Simulation summary

| formula | space group | case | theory | remark | index of refraction | birefringence | measured |
|---|---|---|---|---|---|---|---|
| F2 Pb1 | #225 | using the r²SCAN-relaxed structure | r2SCAN with independent particles and HSE06's gap, at 589 nm | - | 1.84 | 0.000 | refractive index 1.7415 (cubic, single crystal, at 1000 nm) |
| diamond cubic Si | Fd-3m | - | revPBE+D3 | D3 may have made this false; of the electrons alone, at long wavelengths | 3.56 | 0.000 | refractive index 3.42 (at 4000 nm) |
| In3 S2 | #12 | - | r2SCAN, of the electrons alone, at long wavelengths | - | 3.038 | 0.544 | - |